Calculations on Rh2Pd2Be3Al (P4/mmm) with r²SCAN yield a r2SCAN resistivity of a square wire of width 8 nm at 300 K of 24.5 micro-ohm cm.
With r2SCAN+U, we obtain for CaFe3O6 (R3) an enthalpy of formation of -1.90 eV per atom.
Calculations on K4TeSe (P4/mmm) with PBEsol yield a shear sound speed (polycrystalline) of 1.760 km s⁻¹ and a ΘD (elastic) of 170.3 K.
Calculations on LuNiSi (Pnma) with PBE yield an enthalpy of formation of -0.84 eV per atom.
With PBEsol, we obtain for Ga4P3As (P-4m2) a lowest ω_opt(Γ) (< 0 if imaginary) of 73.53 cm-1, an orientation-averaged phonon thermal conductivity at 300 K of 40.99 W/m-K, a κL (⊥ c, 300 K) of 44.39 W/m-K, a lattice thermal conductivity κL along c at 300 K of 34.19 W/m-K and an average κL at 300 K (isotopically pure) of 42.46 W/m-K.
With r²SCAN, we obtain for ordered Zr0.5Ti1.5Mo (Cmmm) a theoretical energy gap of 0.00 eV.
Calculations on Tl6GeI10 (P-31c) with r2SCAN+rVV10 yield a ρ of 6.84 g/cm3, a decomposition energy (negative if stable) of 7 meV/atom and a cohesive energy (E_coh) of 2.52 eV per atom.
With HSE06+D3, we obtain for HfSe3 (P21/m) a net magnetic moment μ of 0.00 μ_B/atom.